compound & theory & interfacial work of separation [J/m2] & shortest nearest-neighbour distance across the interface [Å] & interface dipole barrier [eV] \\
\hline
LiF(100) [Fm-3m]/BiOBr(001) [P4/nmm] interface, lattice match 2 & r²SCAN+rVV10 & 0.203 & 3.08 & -0.359 \\